Simulation summary

We ran r2SCAN on Zn<sub>6</sub>Ir<sub>5</sub>Mg in Immm and found that its D(E<sub>F</sub>) with spin-orbit interaction is 0.32 per eV per atom and its E<sub>coh</sub> (SOC) is 3.78 eV atom⁻¹. We ran r2SCAN on W<sub>3</sub>B in Cmcm and found that its calculated density is 17.62 g/cm^3, its energy above the convex hull of competing phases is 77 meV/atom, its E<sub>coh</sub> is 7.65 eV atom⁻¹ and its density of states at the Fermi level is 0.49 per eV per atom. We ran r2SCAN+rVV10 on tetragonal Ga<sub>2</sub>AsP(001) [zincblende (100)] on tetragonal ZnSnP<sub>2</sub>(100), fit 4 and found that its minimum distance across the interface is 2.36 Å. We ran r2SCAN on HfSc<sub>3</sub>C<sub>2</sub>Se<sub>2</sub> in P3m1 and found that its ratio of absorption cross-section to particle volume for a small sphere suspended in water at wavelengths of 400 to 700 nm is 12 μm²/μm³ and its ratio of absorption cross-section to particle volume for a small sphere suspended in water at wavelengths of 700 to 1350 nm is 5.0 μm²/μm³. We ran r2SCAN on SnGa<sub>6</sub>Mg<sub>2</sub> in Imm2 and found that its 44 component of the elastic stiffness tensor in Voigt notation is 34.8 GPa, its 55 component of the elastic stiffness tensor in Voigt notation is 15.1 GPa and its 66 component of the elastic stiffness tensor in Voigt notation is 23.9 GPa. When substitutional Te neighboring substitutional C in diamond cubic Si is calculated with r2SCAN, the pairing energy for C<sub>Si</sub><sup>0</sup> + Te<sub>Si</sub><sup>+1</sup> ⇌ (C<sub>Si</sub>–Te<sub>Si</sub>)<sup>+1</sup> (positive means attraction) is 0.54 eV and the pairing energy for C<sub>Si</sub><sup>0</sup> + Te<sub>Si</sub><sup>0</sup> ⇌ (C<sub>Si</sub>–Te<sub>Si</sub>)<sup>0</sup> (positive means attraction) is 0.94 eV. We ran r2SCAN on benitoite-type TlGe<sub>3</sub>TaO<sub>9</sub> and found that its calculated smallest direct gap including spin–orbit coupling (SOC) is 4.35 eV. We ran r2SCAN on BiAg<sub>2</sub>Ni<sub>3</sub> in P-6m2 and found that its formation energy is 0.28 eV atom⁻¹. We ran r2SCAN+rVV10 on Ca2PdBi2 in C2/m and found that its Pd–Bi nearest-neighbor distance is 2.75 Å, its Ca–Pd nearest-neighbor distance is 3.17 Å and its Ca–Bi nearest-neighbor distance is 3.23 Å. We ran vdW-DF2 on CdRb<sub>2</sub>SbH(010) surface in P2<sub>1</sub>/m (7.1-Å-thick slab) and found that its surface IP is 3.21 eV. We ran r2SCAN on Fe<sub>2</sub>Nb<sub>3</sub> in P4/mmm and found that its magnetic moment per atom is 0.47 μB/atom. We ran r2SCAN on Fe<sub>4</sub>GdB in P6/mmm and found that its calculated density is 8.18 g/cm^3, its energy above the convex hull of competing phases is -7 meV/atom, its E<sub>coh</sub> is 4.97 eV atom⁻¹ and its density of states at the Fermi level is 0.39 per eV per atom. We ran PBEsol on BiCa<sub>2</sub>SbO<sub>6</sub> in C2/m and found that its isotropic shear modulus μ (Hill approximation) is 52.12 GPa, its Young's modulus (Voigt–Reuss–Hill average) is 138.7 GPa, its ν<sub>H</sub> is 0.331, its longitudinal acoustic velocity (polycrystalline average) is 5.835 km/s and its polycrystalline transverse sound velocity is 2.936 km/s. When AlZnAgMg in F-43m is calculated with r2SCAN, the formation energy is -0.04 eV atom⁻¹. We ran PBEsol+DMFT on VTaSe<sub>5</sub> in P-1 and found that its maximum long-time d-shell magnetic moment in the paramagnetic phase is 0.884 μB, its largest instantaneous d-shell magnetic moment is 2.043 μB and its quasi-particle mass in units of the bare band mass is 1.659. We ran r2SCAN on Sn<sub>3</sub>GaCu<sub>4</sub>La<sub>2</sub> in P-4m2 and found that its average partial charge on lanthanum by Bader partitioning is 1.51 e, its average partial charge on copper by Bader partitioning is -0.44 e, its average partial charge on gallium by Bader partitioning is -0.18 e and its average partial charge on tin by Bader partitioning is -0.36 e. We ran r2SCAN with HSE06 band edges on a N-for-O substitution in Ba<sub>6</sub>SrZrB<sub>6</sub>O<sub>18</sub> in R-3 (18f site at (0.04, 0.15, 0.38)) and found that its photoluminescence linewidth at 300 K for recombination of a conduction-band electron with the defect in charge state 0 is 0.78 eV. We ran r2SCAN+U on Cs4Pb3PuBr12 in C2/m and found that its volume is 41.2 Å^3/atom. We ran r2SCAN+rVV10 on Cu<sub>2</sub>TlKCl<sub>6</sub> in R-3 and found that its E_above_hull is 118 meV/atom, its E<sub>coh</sub> is 3.03 eV atom⁻¹, its calculated density is 3.63 g/cm^3 and its SOC-corrected formation energy is -1.077 eV atom⁻¹. We ran r2SCAN+rVV10 shifted to the HSE06 gap on VCrS<sub>4</sub> in C2 and found that its long-wavelength refractive index is 3.87, its high-frequency relative permittivity is 14.9, its 589 nm refractive index is 3.53, its birefringence in the long-wavelength limit is 1.230, its birefringence value (Δn) at λ = 589 nm is 0.813 and its photon energy hν at the 1 per micron onset of direct absorption is 0.97 eV. When SnCu<sub>2</sub>BeSeS<sub>3</sub> in P1 (at 20 GPa) is calculated with r2SCAN, the lowest q = 0 optical phonon frequency ν<sub>opt</sub> (minus sign if imaginary) is 47.91 cm^-1. When FeCoAc<sub>2</sub>O<sub>6</sub> in P4/mmm is calculated with r2SCAN+U, the splitting between the top valence band and the next same-spin band is 0.00 eV. We ran r2SCAN on Sc3Mg3Pd2Au in P-62m and found that its Sc 3d contribution to N(E<sub>F</sub>) in states per eV per Sc atom is 1.46, its Pd 4d contribution to N(E<sub>F</sub>) in states per eV per Pd atom is 0.13 and its Au 5d contribution to N(E<sub>F</sub>) in states per eV per Au atom is 0.068. When CoPd6Zn in P4/mmm is calculated with r2SCAN+SOC, the Co orbital moment for magnetization along the c axis is 0.076 μB and the m<sub>orb</sub>(Co) for M ∥ a is 0.077 μB.